First-principles data

Compound  Symmetry  Case  Functional  Result
GaS  P-6m2  point defect F_{S}, Wyckoff 2i, x = 2/3, y = 1/3, z = 0.15  r²SCAN+rVV10 with HSE06 band edges  zero-phonon line energy E_ZPL for capture of an electron by the defect with charge +1 1.22 eV; Franck–Condon relaxation energy on electron trapping by the +1 charge state 0.45 eV; average vibrational quantum for electron capture by a centre of charge +1 14 meV; lower limit of the Huang-Rhys parameter for electron capture at q = +1 32.5; classical activation energy for non-radiative electron capture by a centre of charge +1 0.32 eV; free-to-bound emission peak (radiative electron capture, initial q = +1) 0.76 eV
Ba2SrWO6  C2/m  point defect Mn_{W}  r²SCAN with HSE06 band edges  zero-phonon line energy E_ZPL for capture of an electron by the defect with charge -1 2.75 eV; Franck–Condon relaxation energy on electron trapping by the -1 charge state 0.60 eV; average vibrational quantum for electron capture by a centre of charge -1 71 meV; lower limit of the Huang-Rhys parameter for electron capture at q = -1 8.5; classical activation energy for non-radiative electron capture by a centre of charge -1 1.92 eV; free-to-bound emission peak (radiative electron capture, initial q = -1) 2.15 eV